crystal, symmetry, functional, result
CsAuZnTeSe, C2/m, BEEF-vdW, unit cell volume 692.1 Å³; number of formula units Z 4
CaMgAu2Ga, I-4m2, MACE-MPA-0 (machine-learned potential), unit cell volume (Z = 2) 216.7 Å³
Ti3Mo5, Im-3m, r2SCAN meta-GGA, unit cell volume (Z = 2) 250.6 Å³
YSc2Ag3S6, P31m, HSE06 hybrid DFT, unit cell volume 261.5 Å³; number of formula units Z 1